Computed values

Calculations on wolframite-type nickel(II) molybdate (+1.2% uniaxial deformation along [100]) with PBEsol (remark: not the ground state) yield a lowest optical phonon at the zone centre (negative if imaginary) of 112.5 cm⁻¹.
With r2SCAN, we obtain for InAl3P3Sb (space group No. 156) (in the InAl3P3As lattice) a lowest optical phonon at the zone centre (negative if imaginary) of 44.93 cm⁻¹.